With r2SCAN meta-GGA, we obtain for tetragonal ordered ZnSe₀.₅S₀.₅ (P-4m2) a unit cell volume (4 atoms) of 84.42 Å³ and a volume per atom of 21.10 Å³.
Calculations on rhombohedral MgZn₂Fe₃O₈ (R-3m) with r2SCAN+U yield a unit-cell volume (hexagonal axes, Z = 3) of 445.6 Å³.
Calculations on RuCu3Al4 (P4/mmm) with TM yield a volume of the unit cell (Z = 1) of 103.1 Å³ and a volume per atom of 12.88 Å³.
Calculations on rhombohedral Na₂SnMoO₆ (R-3) with PET-OMAD-S (machine-learned potential) yield a volume of the unit cell (hexagonal axes) of 351.8 Å³ and a number of formula units Z of 3.
With GGA-PBEsol, we obtain for cubic Fr₂LaInI₆ (Fm-3m) a cell volume V of 2057 Å³, a number of atoms in the cell of 40 and a volume per atom of 51.43 Å³.
Calculations on Al2InGa9N12 (Cm) with SevenNet-0 (machine-learned potential) yield a cell volume of 568.3 Å³ and a number of formula units Z of 2.
With vdW-DF2, we obtain for orthorhombic SrRhCoSnSi (Imm2) a unit-cell volume of 216.9 Å³, a number of formula units Z of 2 and a volume per atom of 21.69 Å³.
Calculations on tetragonal MgHf₂Ti (P4/mmm) with DFT-LDA yield a cell volume (4 atoms) of 78.93 Å³ and a volume per atom of 19.73 Å³.
With MACE-MPA-0 (machine-learned potential), we obtain for tetragonal TaFe₂Rh (I4/mmm) a unit-cell volume of 111.5 Å³ and a number of formula units Z of 2.
With GGA-PBEsol, we obtain for HfTa3B8 (P6/mmm) a unit cell volume of 110.4 Å³ and a number of atoms in the cell of 12.
With HSE06 hybrid DFT, we obtain for orthorhombic BiTiO₃Br (Pnma) a volume of the conventional unit cell (24 atoms) of 445.0 Å³ and a volume per atom of 18.54 Å³.
Calculations on orthorhombic CuNiSnS₄ (Imma) with r2SCAN meta-GGA yield a cell volume V of 511.3 Å³ and a number of atoms in the cell of 28.